Calculated properties

[HSE06+D3] GdRh in Pm-3m, #221: volume of the conventional unit cell = 38.82 Å³, number of atoms in the cell = 2, volume per atom = 19.41 Å³
[HSEsol+SOC] LaY4Cu in P4/mmm, #123: cell volume = 175.8 Å³, number of formula units Z = 1, volume per atom = 29.30 Å³
[PET-OMat-S (machine-learned potential)] Nb3BC3 in Imm2, #44: conventional cell volume = 150.9 Å³, number of atoms in the cell = 14
[r2SCAN meta-GGA] VCoP2 in P-3m1, #164: unit cell volume = 51.84 Å³, number of atoms in the cell = 4, volume per atom = 12.96 Å³